Calculated properties

* Gd4O4Se3 (Amm2): HSE06 with independent particles HSE06 high-frequency dielectric constant in the independent-particle approximation 6.96, α at 193 nm based on the HSE06 electronic structure 67.21 per μm